{"compound": "orthorhombic MgAl2H8", "space_group": "Immm, orthorhombic", "method": "r2SCAN", "cell volume V [Å³]": 206.4, "number of formula units Z": 2}
{"compound": "cubic BaSnO3", "space_group": "Pm-3m", "method": "optB88-vdW", "unit cell volume [Å³]": 74.40, "number of formula units Z": 1}
{"compound": "monoclinic CuIrAsO6", "space_group": "C2/c, monoclinic", "method": "r2SCAN+U", "unit cell volume (Z = 4) [Å³]": 377.6, "volume per atom [Å³]": 10.49}
{"compound": "cubic Pb2AlTaO6", "space_group": "Fm-3m, cubic", "method": "PBEsol", "unit cell volume [Å³]": 481.4, "number of formula units Z": 4}